Simulation summary

K1 O3 Te1 Tl1 (No. 147) was studied in r2SCAN, where its volume of the unit cell (Z = 2) equals 249.2 Å³.
Within LDA, Ni2In-type Mg2Sn is found to have a volume of the unit cell of 139.2 Å³ and a number of formula units Z of 2.
Within r2SCAN, Ga2 In1 Rh8 Ti2 Zn3 (No. 139) is found to have a volume of the unit cell (32 atoms) of 449.5 Å³.
Within PBEsol, Ge3 Si2 Sn1 (No. 119) is found to have a volume of the unit cell of 282.9 Å³, a number of formula units Z of 2 and a volume per atom of 23.58 Å³.
Within r2SCAN, Al3 Ru1 Ta2 (No. 194) is found to have a volume of the unit cell of 183.1 Å³ and a number of atoms in the cell of 12.
ScZrN2 (R-3m) was studied in PBEsol, where its volume of the unit cell (hexagonal axes, Z = 15) equals 688.8 Å³ and its volume per atom equals 11.48 Å³.
Within LDA, rock salt GaN is found to have a volume of the unit cell of 73.32 Å³ and a number of atoms in the cell of 8.
Na1 Zn2 (No. 191) was studied in r2SCAN, where its volume of the unit cell equals 55.65 Å³ and its number of formula units Z equals 1.